Computed values

Within HSE06 hybrid DFT, Na2CaCeTe4 (space group P2/m) is found to have a calculated least direct gap of 1.46 eV, a calculated band gap with spin-orbit coupling of 0.90 eV and a calculated least direct gap with spin-orbit coupling of 1.24 eV.

Sr16Co7ScNb8O48 (space group Fm-3m) was studied in r2SCAN+U, where its volume equals 11.9 Å³/atom.

LiCrSnS4 (space group Imma) (T = 300 K) was studied in r2SCAN meta-GGA, where its frequency below which heat is carried in 100 nm grains (50%) equals 70 cm-1 and its frequency below which heat is carried in 100 nm grains (90%) equals 230 cm-1.

PdNiF6 (space group R-3) ([0001], [11-20] shear strain component = +2.25%) was studied in r2SCANh, where its magnetic moment equals 0.25 μB/atom. In the lab, unstrained PdNiF6 (LiSbF6 type, R-3) shows a saturation moment per atom of 0.177 μB (4.2 K, magnetization vs 1/H).

Within r2SCAN meta-GGA, Sc5Ge2Bi (space group I4/mcm) is found to have a formation energy of -0.81 eV/atom.

A neutral Hg antisite on the P site (HgP) in Cs4HgP2 (space group R-3m) (28-atom simulation cell) was studied in r2SCAN+rVV10, where its net spin moment of the cell equals 1 μB and its largest spin moment on one atom equals 0.073 μB.

Within r2SCAN+DMFT at 600 K with J = 1.05 eV and a fixed double counting, Ta7MnC8 (space group Fm-3m) (j: 1.05, double counting: fixed, bands: r2scan, kelvin: 600) is found to have a magnetic ions' share of the states at the poorer edge of the gap by DMFT, taken as 0 if there is no gap or a wide band sets it of 0.00 %.

Within DFT (PBEsol), Rh2CuSi (space group P4/mmm) is found to have a lowest optical phonon at the zone centre (negative if imaginary) of 109.9 cm⁻¹, a resistivity from phonons at 300 K (in the basal plane) of 7.126 μΩ cm, a resistivity from phonons at 300 K (along c) of 10.05 μΩ cm, an electron-phonon coupling constant λ of 0.172 and an electrons' mean free path at 300 K of 18.12 nm.